Simulation summary

At the r²SCAN level, CaLa2Ni4In2 (C2/m) shows a reflectance (λ = 450 nm) of 52 %, a reflectance (λ = 550 nm) of 54 %, a reflectance (λ = 633 nm) of 54 % and a reflectance (λ = 650 nm) of 54 %.
According to r2SCAN+rVV10, Cl3CsHg (P32) has a formation energy relative to the convex hull of 0.0 meV/atom, an atomization energy per atom of 2.59 eV atom⁻¹, a mass per unit volume of 4.74 g/cm³ and a formation enthalpy with spin-orbit coupling of -1.499 eV atom⁻¹.
At the r2SCAN+U level, Co4GaLiO8 (P63mc) shows a cell volume per atom of 8.8 Å^3/atom.
According to r²SCAN, AuCu3Ti4 (P4mm) has a Bader volume averaged over Ti sites of 12.9 Å³, a Bader volume averaged over Cu sites of 15.2 Å³ and a Bader volume averaged over Au sites of 21.6 Å³.
According to r2SCAN+SOC, holes in Mg2Rh5GeB2 (P4/mbm) (remark: The undoped crystal's own electrons and holes change the coefficient by 10 μV/K or more up to 10²⁰ per cm³ at 300 K, up to 10²⁰ at 600 K and up to 10²¹ at 900 K, and the second set's often at heavier doping and lower temperature too. Those values hang on the overlap, and on giving electrons and holes the same relaxation time. r2SCAN can close a real gap) has a Seebeck coefficient α for a doping density of 1e+18/cm³ at 900 K of 28 μV K⁻¹, a Seebeck coefficient α for a doping density of 1e+19/cm³ at 900 K of 28 μV K⁻¹, a Seebeck coefficient α for a doping density of 1e+20/cm³ at 900 K of 29 μV K⁻¹ and a Seebeck coefficient α for a doping density of 1e+21/cm³ at 900 K of 32 μV K⁻¹.
At the r²SCAN level, Zr-Ti-Al glass (31 at.% Ti and 19 at.% Al, balance Zr) (remark: a learned potential made the glass; this method failed its lab check) shows a thermal conductivity κ at 600 K of 9.32 W m-1 K-1.
According to r²SCAN, Cu2Pd3Y2 (C2/m) has a plasma energy of 3.85 eV, an rms band velocity at the Fermi level of 4.93 ×10⁵ m/s, a figure of merit ρ_0λ of 17.5 ×10⁻¹⁶ Ω m², a minimum plasma frequency of 3.24 eV, a maximum plasma frequency of 4.36 eV and a ρ_0λ along the best axis of 14.0 ×10⁻¹⁶ Ω m².
At the GGA-PBEsol level, the (100) surface of TbRh2Ge2 (I4/mmm) (8.2 Å film) shows a mean NN distance of 2.532 Å, a slab thickness d between the centres of the outermost atoms of 6.464 Å and a shortest interatomic distance d_min of 2.394 Å.
At the the study of a defect (r2SCAN+rVV10, against HSE06's band edges) level, Be_i in Bi2Ca4O (I4/mmm) shows a defect formation energy at mid-gap under the most favorable growth conditions of 2.20 eV and a formation energy of the interstitial with the Fermi level at midgap, referenced to the pure element of 2.16 eV.
According to r²SCAN, nickel carbodiimide (P63/mmc) has an electron effective mass for density of states calculations of 6.5 m_e, a conduction band effective density of states N_c at room temperature of 4.2e+20 cm⁻³, an energy offset of the next same-spin conduction band of 0.19 eV, a hole effective mass m_h* of 0.87 m_e, a valence band DOS mass of 2.4 m_e and an effective density of states in the valence band at room temperature of 9.1e+19 cm⁻³.
At the HSE level, As2BaHfO8 (C2/m) (external pressure of 4 GPa) shows a calculated bandgap energy of 6.08 eV.
At the HSE06+SOC level, free carriers (electrons) in In4O9Sc2 (P-3c1) shows a Seebeck coefficient α for a doping density of 1e+18/cm³ at room temperature of -349 μV K⁻¹, a Seebeck coefficient α for a doping density of 1e+19/cm³ at room temperature of -164 μV K⁻¹ and a Seebeck coefficient α for a doping density of 1e+20/cm³ at room temperature of -49 μV K⁻¹.
According to r²SCAN, Cu3Sb4Y3 (I-43d) (600 K) has a 50% thermal conductivity accumulation frequency of 47 cm-1 and a 90% thermal conductivity accumulation frequency of 132 cm-1.
At the r2SCANh level, HgKO9P3 (P212121) (remark: without LO-TO splitting) shows a highest Γ-point phonon frequency of 1276 cm-1.
According to r²SCAN, FHo3O10Si3 (P21/c) has a n(F 2p) per atom summed over filled states of 5.5 and a centre of gravity of the occupied F 2p states with respect to the top of the valence band of -3.76 eV.
At the r²SCAN level, Sc2Nb2C3 (C2/m) shows a Sc 3d contribution to N(E_F) in states per eV per Sc atom of 0.56, a Nb 4d contribution to N(E_F) in states per eV per Nb atom of 0.77 and a C 2p contribution to N(E_F) in states per eV per C atom of 0.13.
According to GGA-PBEsol, AuNiP (P4/nmm) has a cell volume per atom of 14.0 Å^3/atom.
At the GW (G₀W₀@r2SCAN) level, Ca2IN (P63/mmc) shows a calculated minimum vertical gap between the valence and conduction bands of 3.78 eV, a VBM quasiparticle weight Z of 0.74, a Z_CBM of 0.81, a calculated band gap with SOC of 3.64 eV and a calculated lowest direct bandgap including spin-orbit interaction of 3.64 eV.
According to AM05, CuLaYZn (F-43m) has a lowest zone-center optical phonon frequency (negative if imaginary) of 67.02 cm-1.
According to r²SCAN, Eu2FeH6 (Fm-3m) has an incompressibility of 60 GPa.
According to GGA-PBEsol, a (100) film of CoGe2 (about 7 Å thick, with Ir for the outermost Co) has a work function of 4.80 eV.
At the r²SCAN level, ZrTi2In4 (I4/mmm) shows a Weiss temperature of 137 K.
At the r2SCAN+rVV10 level, C7H3BrFNO3 (P21) shows a formation energy relative to the convex hull of 501 meV/atom, an atomization energy per atom of 5.01 eV atom⁻¹ and a mass per unit volume of 2.17 g/cm³.
According to r2SCAN+rVV10, Ag3Ge2Si3P6 (I-43m) has a net magnetization of 0.00 μB/atom.
According to Stillinger-Weber (force field), Hg2SSe3Zn2 (R3m) (remark: without LO-TO splitting) has a highest Γ-point phonon frequency of 418 cm-1.
According to HSE, Bi3Pd8SbSr4 (Fmm2) (remark: doubtful: it includes the strain energy of another functional's geometry) has a SrPd2Bi–SrPd2Sb mixing energy (Pmmn endmembers as reference) of -1.230 meV/atom.
At the r2SCAN+SOC level, electrons in Sr2MgWN4 (Pmmn) shows a (PF/τ)_max (300 K) of 6.8 ×10¹⁰ W/(m K² s), a (PF/τ)_max (600 K) of 16 ×10¹⁰ W/(m K² s) and a (PF/τ)_max (900 K) of 26 ×10¹⁰ W/(m K² s).
At the r2SCAN+rVV10 shifted to the HSE06 gap level, Cl5PaPu (P21/m) shows a refractive index n (λ → ∞) of 2.93, a high-frequency dielectric constant ε_∞ of 8.60, a RI at 589 nm of 1.91, a double refraction at long wavelengths of 1.224, a birefringence (λ = 589 nm) of 0.321 and a photon energy at which the direct absorption coefficient reaches 1 μm⁻¹ of 0.68 eV.
At the r2SCAN+rVV10 level, C35H24N2O14Rh2 (P-1) shows an energy offset between the first and second valence bands of 0.03 eV.
At the HSE level, PbSeSnTe (Pmm2) shows a calculated lowest direct bandgap of 0.269 eV.
According to r2SCAN with HSE06 band edges, O_i in O6P2Pt (Pmna) (remark: further charges may be stable) has a zero-phonon transition energy for hole capture by the q = -2 defect of 2.72 eV, a lattice relaxation energy for hole capture by the -2 charge state of 0.83 eV and a peak emission energy E_em for hole capture at charge -2 (if radiative) of 1.89 eV.
According to r²SCAN, CdCeK2S4 (P2/m) has a r2SCAN E_g w/o SOC of 1.03 eV.